DFT-PBEsol run on AuGe4P2 (C2/m) finished: density of states within about 0.2 eV of the Fermi level = 0.286 states/eV per atom
DFT (r2SCAN) run on Ba2SrTlO (P4/mmm) finished: density of states within about 0.2 eV of the Fermi level = 0.645 states/eV per atom, shear modulus (Hill average) = 21.10 GPa, Young's modulus (Hill average) = 52.91 GPa, elastic constant C11 = 58.38 GPa, elastic constant C12 = 14.06 GPa, elastic constant C13 = 29.57 GPa